Simulation summary

With rev-vdW-DF2, we obtain for monoclinic In2STe2 (space group C2/m) a unit cell volume (20 atoms) of 705.9 Å³.
With r2SCAN, we obtain for tetragonal LaRu2Ge2 (space group I4/mmm) a unit-cell volume (10 atoms) of 188.2 Å³.
Calculations on monoclinic Sr2Ga2GeO7 (space group P21) with r2SCAN yield a cell volume of 349.7 Å³ and a number of atoms in the cell of 24.
With r2SCAN, we obtain for tetragonal La3Bi2SbTe2 (space group I4/mmm) a unit cell volume of 545.9 Å³ and a number of formula units Z of 2.
Calculations on triclinic Ca8Fe5Al3O20 (space group P1) with r2SCAN+U yield a unit cell volume of 427.0 Å³, a number of formula units Z of 1 and a volume per atom of 11.86 Å³.
Calculations on orthorhombic C2H2AgN7O4 (space group P212121) with r2SCAN+rVV10 yield a unit cell volume of 703.4 Å³ and a number of atoms in the cell of 64.
With r2SCAN, we obtain for Sc6MgAl (space group P4/mmm) a unit-cell volume of 185.0 Å³, a number of formula units Z of 1 and a volume per atom of 23.12 Å³.
With r2SCAN, we obtain for tetragonal CoNi5 (space group P4/mmm) a unit-cell volume (6 atoms) of 63.24 Å³.